Computed values

| Crystal | Space group | Theory | Remark | Result |
|---|---|---|---|---|
| Pt3SSe5 | P31m | CHGNet 0.3.0+D3(BJ) (machine-learned potential) | doubtful: it relaxed to a cell whose proportions differ from the given one's by over 8% | unit cell volume (Z = 1) 170.0 Å³ |
| BaFe2O6Sn | P4/mmm | MS-PBEl | - | unit cell volume (Z = 1) 118.6 Å³ |
| MgYScNi2 | I-4m2 | DFT-PBEsol | - | unit cell volume (Z = 2) 183.9 Å³ |
| Au3Ba2Ga | Pmm2 | DFT (r2SCAN) | - | conventional cell volume 169.2 Å³; number of formula units Z 1 |
| GaMgRhTi | F-43m | WC | - | unit-cell volume (Z = 4) 237.6 Å³ |
| chalcopyrite copper indium sulfide | - | DFT (r2SCAN) | - | unit cell volume (Z = 4) 339.4 Å³; volume per atom 21.21 Å³ |
| SrZrTeO6 | P312 | N12 | - | unit cell volume (9 atoms) 132.2 Å³; volume per atom 14.69 Å³ |
| cubic magnesium stannide | - | DFT-PBEsol | - | unit cell volume 306.6 Å³; number of formula units Z 4 |
| FeGeRh2 | Fm-3m | DFT-PBEsol | - | cell volume (Z = 4) 213.0 Å³; volume per atom 13.31 Å³ |
| C2ClFLa2N4 | Pm | DFT (r2SCAN) | - | cell volume V (10 atoms) 152.8 Å³ |
| Ni6Ag2SnPb11 | Pm | hybrid DFT (HSE06) | - | cell volume V 445.3 Å³; number of formula units Z 1; volume per atom 22.27 Å³ |
| B3InSb4 | P-43m | r2SCAN+D4 | - | unit cell volume 175.5 Å³; number of atoms in the cell 8 |
| Hf9In10Ta3 | C2/m | DFT-PBE | - | unit cell volume 968.5 Å³; number of formula units Z 2; volume per atom 22.01 Å³ |
| InOSr3 | C2/m | r2SCAN+rVV10 | - | unit cell volume (Z = 4) 678.8 Å³; volume per atom 33.94 Å³ |
| KNa2P | Pmmn | DFT (r2SCAN) | - | unit cell volume 223.8 Å³; number of atoms in the cell 8 |
| Al3Ga3Ta2 | P-4m2 | DFT (r2SCAN) | - | volume of the unit cell 124.6 Å³; number of formula units Z 1 |
| Mn3B4 | Immm | DFT (r2SCAN) | - | unit cell volume 113.8 Å³; number of formula units Z 2 |
| MgB2O4 | C2/c | DFT (r2SCAN) | - | volume of the conventional unit cell (Z = 4) 218.4 Å³ |
| BiCuHf3 | C2/m | DFT (r2SCAN) | - | conventional cell volume 421.6 Å³; number of atoms in the cell 20; volume per atom 21.08 Å³ |
| chalcopyrite silver gallium telluride | - | hybrid DFT (HSE06) | - | unit-cell volume 493.5 Å³; number of formula units Z 4 |
| HNa3O | R3c | DFT (r2SCAN) | - | unit cell volume (hexagonal axes) 469.5 Å³; number of atoms in the cell 30 |
| Al2Se3 (aluminum selenide) | Cc | PET-OMAD-S+D3(BJ) (machine-learned potential) | - | unit cell volume (Z = 4) 464.6 Å³; volume per atom 23.23 Å³ |
| Ag2ZnSiS4 | Pc | r2SCANh | - | volume of the unit cell (Z = 2) 333.8 Å³; volume per atom 20.86 Å³ |
| MnNi2 | I4_1/amd | MEAM (force field) | - | volume of the conventional unit cell 274.2 Å³; number of atoms in the cell 24; volume per atom 11.42 Å³ |
| CInZr3 | Cmcm | DFT (r2SCAN) | - | conventional cell volume 383.2 Å³; number of atoms in the cell 20; volume per atom 19.16 Å³ |
| OsGe2 (osmium digermanide) | C2/m | LAK | - | volume of the conventional unit cell (12 atoms) 193.7 Å³ |
| Br2CuF2K2 | C2/m | MACE-MPA-0 (machine-learned potential) | - | cell volume 332.8 Å³; number of formula units Z 2 |
| AlGa3Se6 | P2/m | r2SCAN+rVV10 | - | unit cell volume 502.8 Å³; number of formula units Z 2; volume per atom 25.14 Å³ |
| P2Te3 | C2/m | rVV10 | - | cell volume (10 atoms) 271.7 Å³ |
| Au2Nb | I4/mmm | DFT (r2SCAN) | - | cell volume V (6 atoms) 104.8 Å³; volume per atom 17.47 Å³ |
| AgNi5Te8 | F-43m | DFT (r2SCAN) | - | unit cell volume 1285 Å³; number of atoms in the cell 56; volume per atom 22.94 Å³ |
| CrLiNi4O6 | C2/m | r2SCAN+U+rVV10 | - | volume of the conventional unit cell (24 atoms) 213.8 Å³ |